Simulation summary

crystal & symmetry & theory & cell volume V [Å³] & number of atoms in the cell \\
\hline
C16H6S6 & C2/c & r2SCAN+D3(BJ) & 1406 & 112 \\